[DFT-LDA] Sr2NaKCl6 (R3), (10-10) plane strained biaxially by -2.4%: electron effective mass = 0.42 m_e